Computed values

GaAlSb₂ in I-42d, no. 122 | r²SCAN+rVV10 | density: 4.90 g/cm³ | energy above competing phases: 3 meV/atom | cohesive energy: 3.31 eV/atom
amorphous Sb₁₆Se₈₄ | r²SCAN+rVV10 | density: 4.660 g/cm³ | Young's modulus: 14.723 GPa | mean bond length: 2.493 Å
Sr₄Be₂Al₆O₃(BO₃)₈ in R32, no. 155 | DFT-r2SCAN | density: 2.62 g/cm³ | energy above competing phases: 53 meV/atom | cohesive energy: 6.47 eV/atom
ScRh(BO3)2 in R-3 | DFT-r2SCAN | density: 4.62 g/cm³ | energy above competing phases: 13 meV/atom | cohesive energy: 6.39 eV/atom
La₆Ni₂Bi in Immm, no. 71 | DFT-r2SCAN | density: 7.01 g/cm³ | energy above competing phases: 89 meV/atom | cohesive energy: 4.28 eV/atom | states at Fermi level: 0.98 per eV per atom
AlVO₄ in P3₁21, no. 152 | r²SCAN+U | density: 2.54 g/cm³ | energy above competing phases: 32 meV/atom
BaCoO₂ in P3₁21, no. 152 | r²SCAN+U | density: 5.63 g/cm³ | energy above competing phases: -2 meV/atom
NbPd₉Cd₂ in P4/mmm, no. 123 | DFT-r2SCAN | density: 11.25 g/cm³ | cohesive energy: 4.16 eV/atom | states at Fermi level: 0.576 per eV per atom
VCu₂Zn in P4/nmm, no. 129 | DFT-r2SCAN | density: 8.04 g/cm³ | energy above competing phases: 21 meV/atom | cohesive energy: 3.53 eV/atom | states at Fermi level: 0.42 per eV per atom
amorphous Ge₂₁Te₆₅S₁₄ | r²SCAN+rVV10 (remark: a learned potential made the glass) | density: 5.001 g/cm³ | Young's modulus: 19.562 GPa | mean coordination: 2.527 | mean bond length: 2.609 Å | formation energy: -0.001 eV/atom
As₂Se₃ in R-3m, no. 166 | r²SCAN+D4 | density: 5.53 g/cm³ | energy above competing phases: 43 meV/atom [experimental value: As2Se3 (amorphous): density = 4.6 g/cm³]
amorphous 56SnO₂-44ZnO (mol%) | r²SCAN+rVV10 (remark: a learned potential made the glass) | density: 6.34 g/cm³
amorphous Sb₄₉Te₅₁ | r²SCAN+rVV10 (remark: a learned potential made the glass) | density: 5.92 g/cm³
SrCa14Eu(O2)16 in Cm | DFT-r2SCAN | density: 3.71 g/cm³ | energy above competing phases: 113 meV/atom | cohesive energy: 4.66 eV/atom
TmNbO₄ in C2/c, no. 15 | DFT-HSE06 | density: 7.62 g/cm³ | energy above competing phases: -91 meV/atom
CaAg(SeO₄)₂ in C2/m, no. 12 | DFT-r2SCAN | density: 4.06 g/cm³